Fe6SiGe2 in P-62m by PBEsol+DMFT → electronic specific heat coefficient 233.01 mJ/(mol K²)
CoTi2S4 in #12, at 4 GPa by PBEsol+DMFT → electronic specific heat coefficient 20.048 mJ/(mol K²)
CrRhPtPd in #99, +1.5% biaxial strain in the (100) plane by PBEsol+DMFT → electronic specific heat coefficient 21.952 mJ/(mol K²)
ScNbMoGa in #99, -0.5% biaxial strain in the (110) plane by PBEsol+DMFT → electronic specific heat coefficient 6.956 mJ/(mol K²)